DFT results

Formula	Space group	Case	Functional	Remark	Result
Nb2In	No. 139	-	PBEsol	-	atomic volume 18.8 A^3/atom
RbZn(HSeO3)2Cl	No. 13	chlorine vacancy (VCl)	r2SCAN with HSE06 band edges	-	(+1/0) CTL above the VBM 4.18 eV; (+1/0) CTL below the CBM 1.72 eV; (0/−1) CTL above the VBM 4.25 eV; (0/−1) CTL below the CBM 1.65 eV
AgGa2SbTe2	No. 119	-	SevenNet-0 (machine-learned potential)	-	bulk modulus B 38 GPa
ScAlN2	No. 156	at 2.5 GPa	GW (G0W0 from HSE06)	-	calculated Eg^dir 5.025 eV
Sc8O3N5	No. 166	-	r2SCAN	-	DOS(EF) 0.24 per eV per atom
Ba2CaFeO6	Fm-3m	-	r2SCAN+U	without LO-TO splitting	top zone-centre optical mode 679 1/cm
CaLa2Zn2	P4/mbm	-	r2SCAN	-	elastic constant C11 58.8 GPa; elastic constant C12 32.2 GPa; elastic constant C13 28.3 GPa; elastic constant C33 45.7 GPa; elastic constant C44 18.5 GPa; elastic constant C66 17.1 GPa
Hf2AlN3	No. 71	-	r2SCAN-L	-	density of electronic states g(E) within roughly 0.2 eV on either side of the Fermi level 0.230 states/eV per atom
Dy3Rh2Ga9	No. 71	(001) facet	RPBE	-	DFT (RPBE) adsorption energy for H* -0.16 eV; *OH adsorption energy ΔE from RPBE -1.11 eV; RPBE adsorption energy difference ΔE_H − ΔE_OH 0.95 eV
RhAu2Zn8	C2/m	-	r2SCAN	-	N(EF) including spin-orbit coupling 0.30 per eV per atom
SnZnCrSe4	Imma	-	PBEsol+DMFT	-	largest persistent d-electron local moment in the paramagnet 3.623 Bohr magnetons; highest instantaneous on-site magnetic moment of the d electrons 3.796 Bohr magnetons
C13H16O3	P21	-	r2SCAN+rVV10	-	convex hull distance ΔE_hull 172 meV per atom; cohesive energy 4.80 eV per atom; theoretical density 1.37 g/cm^3
Rb3Ag2PuCl9	No. 12	-	r2SCAN+U	-	resistivity–mean free path product along the worst axis 223 ×10⁻¹⁶ Ω m²; current spin polarization 96 %
Ag2ZnSiTe4	No. 82	(112) facet, Te-terminated, with Ag2ZnSi beneath, from the bulk band edges	r2SCAN+rVV10	-	surface ionization potential (IP) 5.94 eV
Eu2Zn2O2SeS	No. 156	-	r2SCAN	-	first-neighbor distance r(Zn–O) 1.90 Å; first-neighbor distance r(Eu–O) 2.38 Å; first-neighbor distance r(Zn–S) 2.40 Å; first-neighbor distance r(Zn–Se) 2.47 Å
RbPbCo2Cl8	R-3	-	r2SCAN+U+rVV10	-	Drude plasma energy ħΩ_p 0.67 eV; rms band velocity at the Fermi level 1.03 ×10⁵ m/s; ρ0λ product 126 ×10⁻¹⁶ Ω m²; lowest free-carrier plasma energy 0.29 eV; largest intraband plasma frequency 0.80 eV; product of resistivity and electron mean free path along the most favourable axis 94.7 ×10⁻¹⁶ Ω m²
Cs2TiOF4	Cmcm	-	HSE06	-	calculated band-gap energy 6.53 eV
Hf2Ti3Zn3	No. 47	-	r2SCAN	metallic, and in good metals electrons carry most of the heat	B/G ratio 2.01; longitudinal speed of sound 4.58 km s⁻¹; transverse acoustic velocity 2.50 km s⁻¹; average elastic wave velocity vm 2.79 km s⁻¹; Debye temperature θD 322 K; κ_min 0.80 W/(m K)
YMgCuP2	No. 156	-	r2SCAN	-	bulk modulus B 76 GPa
C6H4N2O7U	P212121	-	HSE06	-	calculated band-gap energy 4.24 eV
HfMnPdRh	No. 216	-	PBEsol	-	density of electronic states g(E) within roughly 0.2 eV on either side of the Fermi level 0.788 states/eV per atom; avg. Fermi velocity vF 3.989 10⁵ m/s; spin polarisation near the Fermi level -13.38 %; highest spin magnetic moment among all atomic sites 3.840 Bohr magnetons
Tl6WO12	R-3	on the lattice of Sc6WO12	r2SCAN	-	lowest ω_opt(Γ) (< 0 if imaginary) 73.18 1/cm
La5NSe4	I4/mmm	-	r2SCAN+rVV10	-	spectral position of the reflectivity minimum 570 nm; reflectance R(λ_dip) 9 %
CdZn7Se8	No. 216	iron-for-zinc substitution (FeZn), site 24g at 0.0 0.25 0.25, in the growth that favours it most	r2SCAN with HSE06 band edges	-	formation energy with the Fermi level at midgap 0.29 eV
amorphous Ge–Te–Se (6 at.% Ge, 37 at.% Te and 57 at.% Se)	-	-	r2SCAN+rVV10	a learned potential made the glass; this method failed its lab check; its conductivities tend to be low	vibrational thermal conductivity at 100 K in the Allen–Feldman model 0.130 W/(m K); vibrational thermal conductivity at 150 K in the Allen–Feldman model 0.135 W/(m K); vibrational thermal conductivity at 200 K in the Allen–Feldman model 0.136 W/(m K); vibrational thermal conductivity at 250 K in the Allen–Feldman model 0.137 W/(m K); vibrational thermal conductivity at 400 K in the Allen–Feldman model 0.138 W/(m K); vibrational thermal conductivity at 500 K in the Allen–Feldman model 0.138 W/(m K)
ScIrPtAl	F-43m	-	r2SCAN	-	Drude plasma energy ħΩ_p 5.84 eV; rms band velocity at the Fermi level 6.31 ×10⁵ m/s; ρ0λ product 9.46 ×10⁻¹⁶ Ω m²
YAlPAs	No. 160	-	MACE-MPA-0+D3(BJ) (machine-learned potential)	without LO-TO splitting	top zone-centre optical mode 399 1/cm
Be2Si2P3Sb	No. 5	-	HSE06	without LO-TO splitting	top zone-centre optical mode 590 1/cm
Ba2PdAuAl4	No. 38	-	r2SCAN	-	DOS(EF) 0.49 per eV per atom
zinc-blende indium(III) antimonide	No. 216	hole carriers	r2SCAN with spin–orbit coupling	The undoped crystal's own electrons and holes change the coefficient by 10 μV/K or more up to 10¹⁹ per cm³ at 300 K, up to 10¹⁹ at 600 K and up to 10¹⁹ at 900 K, and the second set's often at heavier doping and lower temperature too. Those values, of which some even have their sign reversed, hang on the gap, and on giving electrons and holes the same relaxation time. r2SCAN can close a real gap. HSE06 gives these bands a gap of 0.12 eV	Seebeck coefficient (1e+18 cm⁻³ doping, 300 K) 21 uV/K; Seebeck coefficient (1e+19 cm⁻³ doping, 300 K) 185 uV/K; Seebeck coefficient (1e+20 cm⁻³ doping, 300 K) 72 uV/K
amorphous hafnium-oxygen (33.3 at.% Hf and 66.7 at.% O)	-	titanium-for-hafnium substitution (TiHf)	HSE06	this method failed its lab check; a learned potential made the glass	SD of the (0/-1) level above EV over sites 0.18 eV; SD of the (-1/-2) level above EV over sites 0.17 eV
LuPt2Si	Pnma	dilute Fe solute	r2SCAN	it replaces Si; with a chemical potential of -1.17 eV for the replaced atom	enthalpy of solution from the pure element 0.72 eV